Computed values

When Rb3Nd(BO3)2 (P-3m1) is calculated with r2SCAN, the conventional cell volume is 202.3 Å³ and the number of atoms in the cell is 12.
When monoclinic Na$_3$YBr$_6$ (No. 12) is calculated with r²SCAN+rVV10, the volume of the unit cell (20 atoms) is 599.6 Å³.
When AgCu3Pt2 (P3m1) is calculated with PET-OMat-S (machine-learned potential), the unit-cell volume is 85.10 Å³ and the number of atoms in the cell is 6.
We ran HSE06+D3 on orthorhombic BiCuI$_4$ (No. 74) and found that its cell volume V (24 atoms) is 847.0 Å³.
When orthorhombic Ba$_2$SnSbSe$_5$ (No. 36) is calculated with r²SCAN+rVV10, the volume of the conventional unit cell (36 atoms) is 1094 Å³.
When trigonal Y$_3$Sb$_2$Se (No. 164) is calculated with r2SCAN, the cell volume V (6 atoms) is 167.4 Å³.
When triclinic CsSnS$_3$ (No. 2) is calculated with r2SCAN, the cell volume is 324.3 Å³ and the number of atoms in the cell is 10.
We ran r2SCAN on NaCuSe (P4/nmm) and found that its unit cell volume (Z = 2) is 112.1 Å³.
When monoclinic Nb$_3$Co$_3$Ni$_5$ (No. 8) is calculated with MACE-MPA-0 (machine-learned potential), the unit cell volume (22 atoms) is 278.4 Å³.
When tetragonal LaPd$_2$Si$_2$ (No. 139) is calculated with RPBE, the unit-cell volume (Z = 2) is 189.5 Å³.
When EuPd2Sb (Fm-3m) is calculated with r2SCAN, the unit cell volume (16 atoms) is 324.6 Å³.
When monoclinic Zn$_2$Cd$_6$S$_3$Se$_5$ (No. 8) is calculated with LDA, the volume of the conventional unit cell is 778.6 Å³, the number of formula units Z is 2 and the volume per atom is 24.33 Å³.
When hexagonal Ti$_3$IrRhIn$_3$ (No. 174) is calculated with r2SCAN, the unit cell volume (8 atoms) is 141.0 Å³ and the volume per atom is 17.62 Å³.
When triclinic Li$_4$CdGe$_2$Te$_2$Se$_5$ (No. 1) is calculated with r²SCAN+rVV10, the volume of the conventional unit cell is 357.8 Å³ and the number of atoms in the cell is 14.
We ran r2SCAN on rhombohedral MgCd$_5$ZnTe$_7$ (No. 160) and found that its unit cell volume (hexagonal axes) is 1431 Å³ and its number of atoms in the cell is 42.
When trigonal BaPbWO$_6$ (No. 149) is calculated with r²SCAN+rVV10, the conventional cell volume is 146.0 Å³, the number of atoms in the cell is 9 and the volume per atom is 16.22 Å³.
We ran r2SCAN on monoclinic Ba$_3$Cu$_2$Ga$_3$ (No. 12) and found that its unit-cell volume is 457.1 Å³ and its number of formula units Z is 2.
When triclinic CaMgTl$_2$BrCl$_5$ (No. 1) is calculated with LDA (remark: doubtful), the unit-cell volume (10 atoms) is 253.3 Å³ and the volume per atom is 25.33 Å³.
When tetragonal CdZnSn$_2$Sb$_4$ (No. 82) is calculated with r²SCAN+rVV10, the unit cell volume is 523.0 Å³ and the number of formula units Z is 2.
We ran TM on trigonal WSi$_2$C$_3$ (No. 156) and found that its unit cell volume is 66.40 Å³ and its number of formula units Z is 1.
We ran PBE+D3(BJ) on rhombohedral BiScSe$_2$Te (No. 160) and found that its cell volume (hexagonal axes, Z = 3) is 408.7 Å³.
When rhombohedral LiNCO (No. 160) is calculated with r2SCAN, the unit cell volume (hexagonal axes) is 127.2 Å³ and the number of atoms in the cell is 12.
When monoclinic HfSiP$_2$ (No. 6) is calculated with rVV10, the cell volume V is 68.50 Å³ and the number of atoms in the cell is 4.
We ran rev-vdW-DF2 on trigonal Cs$_2$HfF$_6$ (No. 164) and found that its unit-cell volume is 175.4 Å³ and its number of formula units Z is 1.